DFT results

Y8SiSe4S3 (R-3m) was studied in r2SCAN meta-GGA (remark: metallic, and in good metals electrons carry most of the heat), where its bulk over shear modulus equals 1.65, its longitudinal sound speed equals 5.43 km/s, its transverse sound speed equals 3.15 km/s, its mean sound speed equals 3.49 km/s, its Debye temperature equals 365 K and its minimum lattice thermal conductivity equals 0.80 W/(m K).